Calculated properties

Si20S39 in P1
functional: r²SCAN+rVV10
unit cell volume: 1284 Å³
number of atoms in the cell: 59

Pb2Ag2CTe in P-6m2
functional: PBEsol
unit cell volume: 138.9 Å³
number of atoms in the cell: 6

AlCo in Pnma
functional: HSE06
unit cell volume: 92.33 Å³
number of atoms in the cell: 8

Al2GeS in I-42d
functional: PET-MAD-S 1.6 (machine-learned potential)
unit cell volume: 349.0 Å³
number of atoms in the cell: 16

Sr2SnO4 in Cmce
functional: r2SCAN
unit cell volume (Z = 4): 416.1 Å³

BaAl2C2 in P-3m1
functional: r2SCAN
unit cell volume (Z = 1): 76.45 Å³

Zr2Si in P-62m
functional: r2SCAN
unit cell volume (Z = 3): 178.5 Å³

Sr2GaMoO6 in P2_1/c
functional: r²SCAN+U
unit cell volume: 242.2 Å³
number of atoms in the cell: 20

parkerite-type Ni3Bi2S2
functional: r²SCAN+rVV10
unit cell volume (28 atoms): 504.6 Å³

GaAlP2 in P-4m2
functional: rSCAN
unit cell volume (4 atoms): 82.09 Å³

Nb2MoTe6 in C2/m
functional: r²SCAN+rVV10
unit cell volume: 485.7 Å³
number of formula units Z: 2

LaZn3P3 in P6_3/mmc
functional: r²SCAN+rVV10
unit cell volume: 283.2 Å³
number of atoms in the cell: 14

La4Pd2ThTe8 in Pm
functional: r²SCAN+rVV10
unit cell volume: 1429 Å³
number of formula units Z: 3

CsYb2I4Cl in I4/mcm
functional: r²SCAN+rVV10
unit cell volume (32 atoms): 1149 Å³

BaAg2S2 in P-3m1
functional: PET-OMAD-S+D3(BJ) (machine-learned potential)
unit cell volume (5 atoms): 109.6 Å³

Au2Ag8InSb in C2/m
functional: N12
unit cell volume: 432.5 Å³
number of formula units Z: 2